Q: What does MN15-L give for monoclinic Fe$_5$Ga (C2/m)?
A: The electronic DOS in a window of about ±0.2 eV centered on the Fermi energy is 0.530 states/eV per atom, the spin polarization near the Fermi level is -50.75 % and the highest spin magnetic moment among all atomic sites is 2.864 μB.